Simulation summary

Q: What does r2SCAN+SOC give for copper gallium disulfide (Pmn21, orthorhombic) (remark: The undoped crystal's own electrons and holes change the coefficient by 10 μV/K or more up to 10¹⁹ per cm³ at 300 K, up to 10²⁰ at 600 K and up to 10²⁰ at 900 K, and the second set's often at heavier doping and lower temperature too. Those values, of which some even have their sign reversed, hang on the gap, and on giving electrons and holes the same relaxation time. r2SCAN can close a real gap. HSE06 gives these bands a gap of 0.73 eV)?
A: The a-axis Seebeck coefficient α_a (undoped, T = 300 K) is 12 μV K⁻¹, the a-axis Seebeck coefficient α_a (undoped, T = 600 K) is 34 μV K⁻¹, the a-axis Seebeck coefficient α_a (undoped, T = 900 K) is 23 μV K⁻¹, the intrinsic S_bb(300 K) is -128 μV K⁻¹, the intrinsic S_bb(600 K) is -135 μV K⁻¹ and the intrinsic S_bb(900 K) is -140 μV K⁻¹.

Task: estimate the r2SCAN+SOC result for Li4Ba3Sb4 (Immm, orthorhombic) (remark: The undoped crystal's own electrons and holes change the coefficient by 10 μV/K or more up to 10²⁰ per cm³ at 300 K, up to 10²⁰ at 600 K and up to 10²⁰ at 900 K, and the second set's often at heavier doping and lower temperature too. Those values, of which some even have their sign reversed, hang on the overlap, and on giving electrons and holes the same relaxation time. r2SCAN can close a real gap. HSE06 gives these bands a gap of 0.02 eV).
Answer: intrinsic thermopower at 300 K 2 μV K⁻¹, intrinsic thermopower at 600 K 3 μV K⁻¹ and intrinsic thermopower at 900 K -3 μV K⁻¹

Task: estimate the r2SCAN+SOC result for LiTbGe (P-62m, hexagonal) (remark: The undoped crystal's own electrons and holes change the coefficient by 10 μV/K or more up to 10²⁰ per cm³ at 300 K, up to 10²⁰ at 600 K and up to 10²¹ at 900 K, and the second set's often at heavier doping and lower temperature too. Those values, of which some even have their sign reversed, hang on the overlap, and on giving electrons and holes the same relaxation time. r2SCAN can close a real gap. In the DFT code and without spin-orbit coupling, HSE06 gives these bands no gap).
Answer: a-axis Seebeck coefficient α_a (undoped, T = 300 K) 1 μV K⁻¹, a-axis Seebeck coefficient α_a (undoped, T = 600 K) 21 μV K⁻¹, a-axis Seebeck coefficient α_a (undoped, T = 900 K) 34 μV K⁻¹, Seebeck tensor component S_cc at 300 K without doping -64 μV K⁻¹, Seebeck tensor component S_cc at 600 K without doping -60 μV K⁻¹ and Seebeck tensor component S_cc at 900 K without doping -52 μV K⁻¹

Task: estimate the r2SCAN+SOC result for LaMgAuP2 (P3m1, trigonal) (remark: The undoped crystal's own electrons and holes change the coefficient by 10 μV/K or more up to 10¹⁸ per cm³ at 600 K and up to 10¹⁹ at 900 K, and the second set's often at heavier doping and lower temperature too. Those values hang on the gap, and on giving electrons and holes the same relaxation time. r2SCAN usually makes a gap too narrow. HSE06 gives these bands a gap of 0.81 eV).
Answer: a-axis Seebeck coefficient α_a (undoped, T = 600 K) 87 μV K⁻¹, a-axis Seebeck coefficient α_a (undoped, T = 900 K) 68 μV K⁻¹, Seebeck tensor component S_cc at 600 K without doping -235 μV K⁻¹ and Seebeck tensor component S_cc at 900 K without doping -145 μV K⁻¹

Task: estimate the r2SCAN+SOC result for Hg2ZnO3 (Cmc21) (remark: The undoped crystal's own electrons and holes change the coefficient by 10 μV/K or more up to 10²⁰ per cm³ at 300 K, up to 10²⁰ at 600 K and up to 10²¹ at 900 K, and the second set's often at heavier doping and lower temperature too. Those values, of which some even have their sign reversed, hang on the gap, and on giving electrons and holes the same relaxation time. r2SCAN usually makes a gap too narrow. HSE06 gives these bands a gap of 0.08 eV).
Answer: intrinsic thermopower at 300 K -52 μV K⁻¹, intrinsic thermopower at 600 K -61 μV K⁻¹ and intrinsic thermopower at 900 K -57 μV K⁻¹

Q: What does HSE06+SOC give for Hg2ZnTe3 (Cc, monoclinic)?
A: The S (undoped, highest-σ direction, 300 K) is -497 μV K⁻¹, the S (undoped, highest-σ direction, 600 K) is -245 μV K⁻¹, the S (undoped, highest-σ direction, 900 K) is -164 μV K⁻¹, the 300 K undoped thermopower along the axis of second-highest σ is -514 μV K⁻¹, the 600 K undoped thermopower along the axis of second-highest σ is -250 μV K⁻¹ and the 900 K undoped thermopower along the axis of second-highest σ is -168 μV K⁻¹.

Task: estimate the r2SCAN+SOC result for Bi2MoO6 (Cmce, orthorhombic) (remark: The undoped crystal's own electrons and holes change the coefficient by 10 μV/K or more up to 10¹⁹ per cm³ at 600 K and up to 10²⁰ at 900 K, and the second set's often at heavier doping and lower temperature too. Those values, of which some even have their sign reversed, hang on the gap, and on giving electrons and holes the same relaxation time. r2SCAN usually makes a gap too narrow).
Answer: Seebeck tensor component S_cc at 300 K without doping -592 μV K⁻¹, Seebeck tensor component S_cc at 600 K without doping -318 μV K⁻¹ and Seebeck tensor component S_cc at 900 K without doping -218 μV K⁻¹

Task: estimate the r2SCAN+SOC result for BaZn2Sb2 (Pnma, orthorhombic) (remark: The undoped crystal's own electrons and holes change the coefficient by 10 μV/K or more up to 10¹⁹ per cm³ at 300 K, up to 10²⁰ at 600 K and up to 10²⁰ at 900 K, and the second set's often at heavier doping and lower temperature too. Those values, of which some even have their sign reversed, hang on the overlap, and on giving electrons and holes the same relaxation time. r2SCAN can close a real gap. HSE06 gives these bands a gap of 0.05 eV).
Answer: a-axis Seebeck coefficient α_a (undoped, T = 300 K) 64 μV K⁻¹, a-axis Seebeck coefficient α_a (undoped, T = 600 K) 91 μV K⁻¹, a-axis Seebeck coefficient α_a (undoped, T = 900 K) 94 μV K⁻¹, intrinsic S_bb(300 K) -117 μV K⁻¹, intrinsic S_bb(600 K) -138 μV K⁻¹ and intrinsic S_bb(900 K) -138 μV K⁻¹

Task: estimate the r2SCAN+SOC result for SiAsSe3 (R-3, rhombohedral).
Answer: a-axis Seebeck coefficient α_a (undoped, T = 900 K) -196 μV K⁻¹ and Seebeck tensor component S_cc at 900 K without doping 334 μV K⁻¹

Task: estimate the HSE06+SOC result for BeGeAsP (I212121).
Answer: a-axis Seebeck coefficient α_a (undoped, T = 900 K) -11 μV K⁻¹, intrinsic S_bb(600 K) 50 μV K⁻¹, intrinsic S_bb(900 K) 47 μV K⁻¹, Seebeck tensor component S_cc at 600 K without doping 288 μV K⁻¹ and Seebeck tensor component S_cc at 900 K without doping 209 μV K⁻¹

Task: estimate the r2SCAN+SOC result for CdGa4As4Se (R3m, rhombohedral) (remark: The undoped crystal's own electrons and holes change the coefficient by 10 μV/K or more up to 10¹⁸ per cm³ at 900 K, and the second set's often at heavier doping and lower temperature too. Those values hang on the gap, and on giving electrons and holes the same relaxation time. r2SCAN usually makes a gap too narrow. HSE06 gives these bands a gap of 1.04 eV).
Answer: a-axis Seebeck coefficient α_a (undoped, T = 600 K) -412 μV K⁻¹, a-axis Seebeck coefficient α_a (undoped, T = 900 K) -291 μV K⁻¹, Seebeck tensor component S_cc at 600 K without doping -549 μV K⁻¹ and Seebeck tensor component S_cc at 900 K without doping -360 μV K⁻¹

Q: What does r2SCAN+SOC give for TiPdSi (Pnma, orthorhombic) (remark: The undoped crystal's own electrons and holes change the coefficient by 10 μV/K or more up to 10²¹ per cm³ at 300 K, up to 10²¹ at 600 K and up to 10²¹ at 900 K, and the second set's often at heavier doping and lower temperature too. Those values hang on the overlap, and on giving electrons and holes the same relaxation time. HSE06 gives these bands no gap)?
A: The Seebeck tensor component S_cc at 300 K without doping is 47 μV K⁻¹, the Seebeck tensor component S_cc at 600 K without doping is 24 μV K⁻¹ and the Seebeck tensor component S_cc at 900 K without doping is -2 μV K⁻¹.